Computed values

## Ag3AlGa2O6 (space group No. 12), +1% axial strain in the [001] direction
DFT (PBEsol) results
remark: doubtful
static εr: 11.3